{"compound": "Hf3Si2", "space_group": "P4/mbm, #127", "system": "(110)-plane biaxial strain: -3%, cell clamped out of plane", "method": "r²SCAN", "frequency of the lowest Γ-point optical mode (negative values denote imaginary frequencies) [1/cm]": 105.2}
{"compound": "Cu2CdSiSeS3", "space_group": "Cm, #8", "system": "mobile holes (h⁺)", "method": "r2SCAN with spin–orbit coupling", "remark": "The undoped crystal's own electrons and holes change the coefficient by 10 μV/K or more up to 10¹⁸ per cm³ at 900 K, and the second set's often at heavier doping and lower temperature too. Those values hang on the gap, and on giving electrons and holes the same relaxation time. r2SCAN usually makes a gap too narrow. HSE06 gives these bands a gap of 2.08 eV", "S at carrier concentration 1e+18 cm⁻³ and T = 600 K [μV/K]": 757, "S at carrier concentration 1e+19 cm⁻³ and T = 600 K [μV/K]": 559, "S at carrier concentration 1e+20 cm⁻³ and T = 600 K [μV/K]": 364, "S at carrier concentration 1e+21 cm⁻³ and T = 600 K [μV/K]": 185}